First-principles data

* MgAgNa$_{2}$F$_{6}$ in P2$_{1}$/c, #14: r2SCAN meta-GGA ΔH$_{f}$ -2.72 eV atom⁻¹
* SrPtGe2 in R-3m: MACE-MPA-0 (machine-learned potential) ΔH$_{f}$ -0.70 eV atom⁻¹
* Al$_{4}$Fe$_{5}$Mn in P4/mmm, #123: DFT (PBEsol) ΔH$_{f}$ -0.28 eV atom⁻¹
* LiF$_{3}$ in R$\bar{3}$m, #166: r2SCAN meta-GGA ΔH$_{f}$ -1.51 eV atom⁻¹